Simulation summary

Task: estimate the DFT-r2SCAN result for Hf₂CuZn intermetallic (Fm-3m, No. 225).
Answer: DOS(E_F) (with SOC) 0.71 per eV per atom and atomization energy per atom with SOC 4.50 eV atom⁻¹

Q: What does DFT-r2SCAN give for Y₄PtZn intermetallic (F-43m, No. 216)?
A: The DOS(E_F) (with SOC) is 0.78 per eV per atom and the atomization energy per atom with SOC is 4.43 eV atom⁻¹.

Task: estimate the r2SCAN+U result for PbCoTc₂O₈ (lead cobalt technetium oxide) (C2/m, No. 12).
Answer: DOS(E_F) (with SOC) 0.41 per eV per atom

Task: estimate the DFT-r2SCAN result for Hf₂TiNi₄As₄ (hafnium titanium nickel arsenide) (Pm, No. 6).
Answer: DOS(E_F) (with SOC) 0.22 per eV per atom

Task: estimate the DFT-r2SCAN result for Y₇IrS₅ (yttrium iridium sulfide) (Cmc2₁, No. 36).
Answer: DOS(E_F) (with SOC) 0.38 per eV per atom and atomization energy per atom with SOC 5.73 eV atom⁻¹

Q: What does DFT-r2SCAN give for Ti₂AgAu intermetallic (P4mm, No. 99)?
A: The DOS(E_F) (with SOC) is 0.50 per eV per atom.

Q: What does DFT-r2SCAN give for V₂Re intermetallic (I4/mmm, No. 139)?
A: The DOS(E_F) (with SOC) is 0.44 per eV per atom.

Q: What does DFT-r2SCAN give for KHg₆ intermetallic (Pnma, No. 62)?
A: The DOS(E_F) (with SOC) is 0.31 per eV per atom.